DFT results

[r²SCAN] La3Cu4P4F2 (space group I4/mmm): ⟨q_Bader⟩(La) = 1.81 e, ⟨q_Bader⟩(Cu) = 0.20 e, ⟨q_Bader⟩(P) = -1.14 e, ⟨q_Bader⟩(F) = -0.83 e
[r²SCAN+rVV10] La2 Sb1 Te1 (space group R3̄m, #166): magnetization M = 0.00 μ_B/atom
[PBEsol] ZrCuSiP (space group P4/nmm): atomic volume = 14.8 Å³/atom
[r²SCAN+U] (010) Co1 Fe1 O5 P1 surface (space group Pnma, #62), outermost layer a half-occupied layer of Co, subsurface O: specific surface energy = 1.12 J m⁻²
[r²SCAN+rVV10] Ba8 O2 Pd1 (space group C2/m, #12): C11 = 15.4 GPa, C12 = 9.9 GPa, C13 = 5.7 GPa, C22 = 12.7 GPa, C23 = 6.6 GPa, C33 = 20.2 GPa
[HSE06] Cd4 I3 P2 (space group Pbca, #61): formation enthalpy = -0.44 eV atom⁻¹
[r²SCAN] Al1 Ta1 Y1 (space group P4/nmm, #129): ⟨q_Bader⟩(Y) = 1.52 e, ⟨q_Bader⟩(Ta) = -0.30 e, ⟨q_Bader⟩(Al) = -1.23 e
[r²SCAN] Hf1 Ti1 Zr2 (space group I4̄m2, #119): modulus of rigidity = 32.7 GPa, modulus of elasticity in tension = 87.6 GPa, ν = 0.34, volumetric mass density = 7.84 g cm⁻³, inverse volume compressibility = 91.4 GPa, universal anisotropy index A^U = 2.8
[HSE06] Fe4 Hf1 Zr1 (space group F4̄3m, #216), -2% uniaxial strain along [001]: computed bandgap = 0.00 eV
[r²SCAN] Ga1 In1 O1 Sc4 (space group Cmcm, #63): number of electrons in occupied 3d states per Sc atom = 1.7, EF-referenced center of mass of the occupied Sc 3d partial DOS = -2.10 eV, number of electrons in occupied 5s states per In atom = 1.3, EF-referenced center of mass of the occupied In 5s partial DOS = -6.00 eV, number of electrons in occupied 5p states per In atom = 2.8, EF-referenced center of mass of the occupied In 5p partial DOS = -1.81 eV
[r²SCAN] Mg1 Te2 Zn1 (space group I4̄2d, #122): n (E ⊥ c) = 2.488, refractive index for light polarized along the c axis = 2.501
[r²SCAN+rVV10] Br9 Cd1 Cs3 Ge2 (space group P3̄m1, #164): number of electrons in occupied 4p states per Ge atom = 1.7, number of electrons in occupied 4p states per Br atom = 5.5, Br 4p-band center vs. VBM (occupied states) = -2.28 eV
[r²SCAN] Mg3 Ni2 Tb2 (space group Cmmm, #65): number of electrons in occupied 5d states per Tb atom = 2.5, EF-referenced center of mass of the occupied Tb 5d partial DOS = -2.09 eV, number of electrons in occupied 3d states per Ni atom = 8.9, EF-referenced center of mass of the occupied Ni 3d partial DOS = -1.93 eV
[r²SCAN] (112) Ba2 Cu1 O6 W1 surface (space group I4/mmm, #139), outermost layer a half-occupied layer of O, subsurface O, from the bulk band edges: surface EA = 4.58 eV
[r²SCAN] Co2 O6 Sc1 Ta1 (space group R3, #146) (remark: doubtful: the cells may be in different spin or electronic states, so their differences needn't come from the stated change): lowest zone-center optical phonon frequency (negative if imaginary) = -1547 1/cm
[r²SCAN] Ba2 Ge3 Si4 Sr3 (space group P6̄2m, #189): volume-normalized absorption cross section of a small nanosphere in water (400–700 nm) = 10 μm²/μm³, volume-normalized absorption cross section of a small nanosphere in water (700–1350 nm) = 5.8 μm²/μm³